Simulation summary

With DFT (r2SCAN), we obtain for La2Pd6B in #166 an enthalpy of formation of -0.76 eV atom⁻¹.